half-Heusler TiPtSn, light: 638, lifetime: 1, gap: G0W0, bands: semilocal by AMSET (on r²SCAN's bands) -> electron mobility μn in the solar cell 97.0 cm²/(V s), hole mobility in the cell 49.3 cm²/(V s)
orthorhombic intermetallic Ca2Pt5Au5 in Pmmm by DFT-r2SCAN -> number of electrons in occupied 5d states per Pt atom 9.2, DOS-weighted average of E − EF over occupied Pt 5d states -2.85 eV, number of electrons in occupied 5d states per Au atom 9.7, DOS-weighted average of E − EF over occupied Au 5d states -4.53 eV
tetragonal intermetallic Y5Co2Pd in I4/mcm by DFT-r2SCAN -> principal EFG component Vzz at the Co site 3.52 ×10²¹ V/m², quadrupole asymmetry parameter for cobalt 0.88, unsigned quadrupole coupling constant (QCC) of Co 35.8 MHz, highest-frequency Co NQR line 7.03 MHz, principal EFG component Vzz at the Pd site -5.79 ×10²¹ V/m², quadrupole asymmetry parameter for palladium 0.52
orthorhombic MgFeGe2 (magnesium iron germanide) in Cmcm by DFT-r2SCAN -> number of electrons in occupied 3d states per Fe atom 7.1, DOS-weighted average of E − EF over occupied Fe 3d states -1.95 eV, number of electrons in occupied 4s states per Ge atom 1.5, DOS-weighted average of E − EF over occupied Ge 4s states -8.65 eV, number of electrons in occupied 4p states per Ge atom 3.1, DOS-weighted average of E − EF over occupied Ge 4p states -3.74 eV